{"formula": "SrAg2GeF8", "sg": "No. 10", "xc": "r²SCAN", "energy above the convex hull [meV per atom]": 69, "atomisation energy per atom [eV per atom]": 4.07, "mass per unit volume [g/cm³]": 4.99}